Simulation summary

| Formula | Symmetry | Method | Result |
|---|---|---|---|
| NbS2Br2 | No. 12 | HSE06+D3 | conventional cell volume (20 atoms) 459.0 Å³ |
| Li6AsPS2Se6 | No. 8 | r²SCAN | conventional cell volume (32 atoms) 718.2 Å³ |